At the r2SCAN and r2SCAN+rVV10 level, trigonal WSeS [#164] shows a maximum polar LO phonon wavenumber of 420 cm^-1.
According to r2SCAN and HSE06, Ba2Cu(PO4)2 [C2/m] has a maximum polar LO phonon wavenumber of 1155 cm^-1.
According to r2SCAN and r2SCAN+rVV10, HgCdTe2 [Pbcn] has a maximum polar LO phonon wavenumber of 197 cm^-1.
According to r2SCAN and r2SCAN+rVV10, monoclinic In<sub>2</sub>ZnTe<sub>2</sub>Se<sub>2</sub> [#5] has a maximum polar LO phonon wavenumber of 217 cm^-1.
At the r2SCAN and r2SCAN+rVV10 level, cubic Ga<sub>4</sub>Sb<sub>3</sub>As [#215] shows a maximum polar LO phonon wavenumber of 247 cm^-1.
At the DFT (r2SCAN) level, Ca7H12Cl2 [P-6] shows a maximum polar LO phonon wavenumber of 1158 cm^-1.
At the r2SCAN and r2SCAN+rVV10 level, Bi6SnSe10 [R-3m] shows a maximum polar LO phonon wavenumber of 181 cm^-1.
At the DFT (r2SCAN) level, Cu3POSe3 [Cm] shows a maximum polar LO phonon wavenumber of 1019 cm^-1.
At the DFT (r2SCAN) level, monoclinic W<sub>4</sub>Zn<sub>3</sub>MgO<sub>16</sub> [#3] shows a maximum polar LO phonon wavenumber of 912 cm^-1.
According to r2SCAN and r2SCAN+rVV10, orthorhombic ZrCuCsSe<sub>3</sub> [#63] has a maximum polar LO phonon wavenumber of 248 cm^-1.
According to DFT (r2SCAN), orthorhombic Mo<sub>3</sub>Al<sub>2</sub>O<sub>12</sub> has a maximum polar LO phonon wavenumber of 1044 cm^-1.
According to r2SCAN+U and HSE06, monoclinic FeLiSiO<sub>4</sub> [#7] has a maximum polar LO phonon wavenumber of 1025 cm^-1.